When the strontium nickel silicide SrNi4Si (No. 143) is calculated with r2SCAN, the cell volume V is 1153 Å³ and the number of formula units Z is 12. When A15 Nb3Pb (No. 223) is calculated with PBE, the cell volume V (Z = 2) is 155.0 Å³. We ran r2SCAN on the rubidium copper oxide RbCuO (No. 141) and found that its cell volume V (24 atoms) is 572.4 Å³. We ran PBEsol on MnHPO4·H2O (No. 40) and found that its cell volume V (40 atoms) is 388.0 Å³ and its volume per atom is 9.700 Å³. We ran PET-OMat-S (machine-learned potential) on the Sr-Al-Zn-Ga compound SrAl2Zn2Ga2 (No. 166) and found that its cell volume V (hexagonal axes, Z = 3) is 432.2 Å³. When Cs5AgO2Te (P4/mmm) is calculated with SevenNet-l3i5+D3(BJ) (machine-learned potential), the cell volume V (9 atoms) is 350.9 Å³. We ran r²SCAN+rVV10 on bcc elemental tantalum and found that its cell volume V (2 atoms) is 36.00 Å³. We ran LDA on Al4SbPAs2 (Pm) and found that its cell volume V is 184.9 Å³, its number of formula units Z is 1 and its volume per atom is 23.12 Å³. We ran r2SCAN on the Mg-Fe-Ag compound MgFeAg2 (No. 51) and found that its cell volume V is 519.4 Å³, its number of atoms in the cell is 32 and its volume per atom is 16.23 Å³. When Sr2AuO2I (R-3m) is calculated with PBEsol, the cell volume V (hexagonal axes, Z = 3) is 433.8 Å³. When the magnesium scandium tin oxide MgSc2SnO6 (No. 146) is calculated with SevenNet-0 (machine-learned potential), the cell volume V (hexagonal axes) is 355.5 Å³, the number of atoms in the cell is 30 and the volume per atom is 11.85 Å³. When chromium ferrite (No. 115) is calculated with r²SCAN+U, the cell volume V is 301.0 Å³ and the number of atoms in the cell is 28.